r2SCAN predicts that La$_{12}$SnSi$_{6}$ (space group Im$\bar{3}$, no. 204) has an elastic constant (C11) of 73.4 GPa, an elastic constant (C12) of 26.1 GPa and an elastic constant (C44) of 5.3 GPa.
r2SCAN gives TiSn$_{7}$O$_{16}$ (space group Immm, no. 71) an elastic constant (C44) of 99.1 GPa, an elastic constant (C55) of 105 GPa and an elastic constant (C66) of 40.4 GPa.
r2SCAN predicts that Ca$_{3}$Sn$_{2}$O$_{7}$ (space group Cmc2$_{1}$, no. 36) has an elastic constant (C44) of 74.9 GPa, an elastic constant (C55) of 76.5 GPa and an elastic constant (C66) of 76.0 GPa.
r2SCAN predicts that beta-OsP$_{4}$ has an elastic constant (C45) of 34.6 GPa, an elastic constant (C46) of 5.5 GPa and an elastic constant (C56) of -2.3 GPa.
r2SCAN gives Tl$_{2}$Ni(CN)$_{4}$ (space group P2$_{1}$/c, no. 14) an elastic constant (C46) of -1.4 GPa.
r2SCAN+rVV10 gives CsThS$_{2}$F (space group P2$_{1}$/m, no. 11) an elastic constant (C46) of 2.6 GPa.
r2SCAN predicts that Ta$_{4}$NiP (space group I422, no. 97) has an elastic constant (C11) of 423 GPa, an elastic constant (C12) of 160 GPa, an elastic constant (C13) of 149 GPa, an elastic constant (C33) of 416 GPa, an elastic constant (C44) of 156 GPa and an elastic constant (C66) of 147 GPa.
r2SCAN+U predicts that ZnNiAs$_{2}$O$_{7}$ (space group P2$_{1}$/c, no. 14) has an elastic constant (C11) of 214 GPa, an elastic constant (C12) of 106 GPa, an elastic constant (C13) of 80.8 GPa, an elastic constant (C22) of 183 GPa, an elastic constant (C23) of 86.2 GPa and an elastic constant (C33) of 142 GPa.